Calculated properties

crystal & symmetry & functional & E$_{hull}$ [meV per atom] & cohesive energy [eV per atom] & DOS(E$_F$) [per eV per atom] & band-structure Sommerfeld coefficient γ$_{band}$ [mJ/(mol K²)] & ρ$_{calc}$ [g/cm³] & formation energy with SOC [eV per atom] \\
\hline
Pd$_9$AgSb$_2$ & P4/mmm & r2SCAN meta-GGA & 27 & 4.02 & 0.48 & 13.7 & 11.34 & -0.281 \\